Calculated properties

formula  space group  functional  result
Hf2TiCS2  R-3m  r2SCAN meta-GGA  cell volume V (hexagonal axes) 267.8 Å³; number of atoms in the cell 18; volume per atom 14.88 Å³
orthorhombic Ni2F7  Imma, #74  r2SCAN+U  cell volume V 436.3 Å³; number of formula units Z 4
monoclinic Al2B4As5P  Cm, #8  HSE06 hybrid DFT  cell volume V (24 atoms) 386.4 Å³
hexagonal MgHf2B6  P6/mmm, #191  HSE06 hybrid DFT  cell volume V 87.84 Å³; number of atoms in the cell 9; volume per atom 9.760 Å³
trigonal Sc2Ge2O5  P-3m1, #164  r2SCAN+rVV10  cell volume V (Z = 1) 115.5 Å³; volume per atom 12.84 Å³
TiSi2  Immm  GGA-PBEsol  cell volume V 82.87 Å³; number of formula units Z 2; volume per atom 13.81 Å³
tetragonal CuSe  I4/m, #87  N12  cell volume V (Z = 8) 327.7 Å³
tetragonal LuPd2Si2  I4/mmm, #139  r2SCAN meta-GGA  cell volume V 165.1 Å³; number of atoms in the cell 10
Sr2FeGe2O7  P21212  r2SCAN+U  cell volume V (Z = 2) 362.4 Å³; volume per atom 15.10 Å³
rhombohedral Ca2N  R-3m, #166  GGA-PBEsol  cell volume V (hexagonal axes) 208.6 Å³; number of atoms in the cell 9
L11 NiCu  -  r2SCAN meta-GGA  cell volume V (hexagonal axes) 65.28 Å³; number of atoms in the cell 6
orthorhombic Sc2Se3  Fddd, #70  PET-MAD-S 1.6 (machine-learned potential)  cell volume V (80 atoms) 1935 Å³; volume per atom 24.19 Å³